According to DFT (PBEsol), MgZnCo₄S₈ in F4̄3m, No. 216 has a unit-cell volume (56 atoms) of 881.9 Å³.
At the MACE-MPA-0 (machine-learned potential) level, NbTa₈ in I4/mmm, No. 139 shows a unit-cell volume (Z = 2) of 329.5 Å³.
At the Stillinger-Weber (force field) level, CdHgSTe in Pmm2, No. 25 shows a unit-cell volume of 232.1 Å³ and a number of atoms in the cell of 8.
According to DFT (r2SCAN), W₄MoGe₃ in I4/mcm, No. 140 has a unit-cell volume of 481.6 Å³ and a number of atoms in the cell of 32.
At the r2SCAN+rVV10 level, ScGa₂CrSe₆ in Pmn2₁, No. 31 shows a unit-cell volume (Z = 2) of 491.6 Å³ and a volume per atom of 24.58 Å³.
At the DFT (PBEsol) level, TaNiSi in F4̄3m, No. 216 shows a unit-cell volume of 176.6 Å³ and a number of atoms in the cell of 12.
According to DFT (PBEsol), Cd2SeTe in P3m1 has a unit-cell volume of 124.7 Å³ and a number of atoms in the cell of 4.
According to DFT (PBEsol), ZrMoWN₃ in Imm2, No. 44 has a unit-cell volume (12 atoms) of 132.6 Å³.
At the r2SCAN+rVV10 level, LaOH in F4̄3m, No. 216 shows a unit-cell volume of 181.0 Å³, a number of atoms in the cell of 12 and a volume per atom of 15.08 Å³.
At the r2SCAN+rVV10 level, chalcopyrite MgSiAs2 in I-42d shows a unit-cell volume (16 atoms) of 371.0 Å³.
At the DFT (r2SCAN) level, Co₂NiPt₉ in P4/mmm, No. 123 shows a unit-cell volume of 172.9 Å³ and a number of formula units Z of 1.
According to DFT (PBE), LiNCO in R3m, No. 160 has a unit-cell volume (hexagonal axes) of 135.6 Å³ and a number of formula units Z of 3.